In4AlGaP2As4 (space group Cm) by DFT-r2SCAN -> unit cell volume (Z = 2) 615.5 Å³
tetragonal NiRuSi4 (space group P4/mmm) by optB88-vdW -> unit cell volume 88.32 Å³, number of atoms in the cell 6, volume per atom 14.72 Å³
rhombohedral SmCo12B6 (space group R-3m) by DFT-r2SCAN -> conventional cell volume (hexagonal axes, Z = 3) 560.3 Å³
Sr2ZrTiO6 (space group P4/mmm) by r2SCAN+rVV10 -> cell volume 129.8 Å³, number of formula units Z 1
monoclinic tungstic oxide (space group P21/c) by r2SCAN0+SOC -> cell volume V 428.2 Å³, number of atoms in the cell 32
orthorhombic manganese metatitanate (MnTiO3) (space group Pnma) by DFT-PBEsol (remark: not the ground state) -> unit cell volume 202.0 Å³, number of atoms in the cell 20
orthorhombic TiCoSi (space group Pnma) by DFT-PBEsol -> unit-cell volume 151.6 Å³, number of formula units Z 4
trigonal Cd5HgSe6 (space group P3m1) by DFT-PBEsol -> conventional cell volume (Z = 1) 339.1 Å³, volume per atom 28.26 Å³
orthorhombic Y3ThSbO5 (space group Imm2) by DFT-r2SCAN -> unit cell volume 354.4 Å³, number of formula units Z 2
cubic Ba6Bi2NF (space group Fm-3m) by r2SCAN+rVV10 -> unit cell volume (40 atoms) 1306 Å³
monoclinic SrZrGe2O7 (space group C2) by DFT-r2SCAN -> cell volume V 306.7 Å³, number of atoms in the cell 22
rhombohedral CoPt2Cu2 (space group R-3m) by DFT-PBEsol -> unit cell volume (hexagonal axes, 15 atoms) 194.0 Å³, volume per atom 12.93 Å³
tetragonal Ga2TeS2 (space group I41md) by DFT-r2SCAN -> unit cell volume (20 atoms) 521.2 Å³
Ta4Mo (space group R-3m) by DFT-PBEsol -> unit cell volume (hexagonal axes) 256.5 Å³, number of formula units Z 3, volume per atom 17.10 Å³
cubic Ta2MoAu (space group Fm-3m) by DFT-HSE06 -> unit cell volume 274.0 Å³, number of atoms in the cell 16
cubic perovskite BiAlO3 by PBE+D3(BJ) -> cell volume 53.40 Å³, number of formula units Z 1, volume per atom 10.68 Å³
tetragonal GdLuAl2 (space group P4/mmm) by DFT-r2SCAN -> cell volume V 90.60 Å³, number of formula units Z 1
triclinic AgAuHgO4 (space group P-1) by MACE-MPA-0 (machine-learned potential) -> volume of the conventional unit cell 193.2 Å³, number of atoms in the cell 14
FePdAs4 (space group Fdd2) by r2SCAN+rVV10 -> cell volume V (48 atoms) 797.8 Å³
Cs2PdCl4 (space group P4/mmm) by MACE-MPA-0 (machine-learned potential) -> cell volume V 278.5 Å³, number of atoms in the cell 7, volume per atom 39.79 Å³
tetragonal Hf2TiC2O (space group I4/mmm) by DFT-PBEsol -> cell volume V 137.5 Å³, number of formula units Z 2
orthorhombic PbTi2O5 (space group Pmmn) by DFT-r2SCAN -> volume of the conventional unit cell (Z = 2) 220.0 Å³, volume per atom 13.75 Å³
triclinic RuNb8Mo3O32 (space group P1) by DFT-r2SCAN -> cell volume (44 atoms) 618.2 Å³, volume per atom 14.05 Å³
tetragonal Y2AlInN4 (space group I-4m2) by MS2 -> unit cell volume 203.9 Å³, number of atoms in the cell 16
tetragonal MnIr4Al5 (space group P4/mmm) by SevenNet-0 (machine-learned potential) -> volume of the conventional unit cell (Z = 1) 136.2 Å³
monoclinic Co2Pd3Fe4 (space group C2/m) by DFT-PBEsol -> unit cell volume 223.5 Å³, number of atoms in the cell 18
orthorhombic BaLu2NiO5 (space group Immm) by DFT-PBEsol (remark: doubtful) -> cell volume (Z = 2) 230.9 Å³
monoclinic Pt2Al3 (space group C2/m) by DFT-r2SCAN -> unit cell volume 159.4 Å³, number of formula units Z 2, volume per atom 15.94 Å³
Ca5Ag3 (space group I4/mcm) by DFT-r2SCAN -> cell volume (Z = 4) 943.7 Å³
trigonal In5AlN3As3 (space group P3m1) by DFT-r2SCAN -> unit cell volume 246.6 Å³, number of formula units Z 1
fcc Ca (space group Fm-3m) by PET-OMat-S (machine-learned potential) -> unit cell volume 168.2 Å³, number of atoms in the cell 4, volume per atom 42.05 Å³
orthorhombic GaAl4Sb5 (space group Imm2) by r2SCAN+rVV10 -> cell volume 580.6 Å³, number of formula units Z 2